First-principles data

## BiInSe (space group R-3m)
r²SCAN+rVV10 results
volume of the conventional unit cell (hexagonal axes, 18 atoms): 579.6 Å³

## CrTaO4 (space group I41md)
PBE+U results
cell volume V: 271.9 Å³
number of formula units Z: 4
volume per atom: 11.33 Å³

## BaPbSrCaTe4 (space group P2/m)
hybrid DFT (HSE06) results
cell volume V (8 atoms): 298.3 Å³
volume per atom: 37.29 Å³

## AgCuIn (space group P-6m2)
PET-OMat-S (machine-learned potential) results
unit cell volume (Z = 4): 212.5 Å³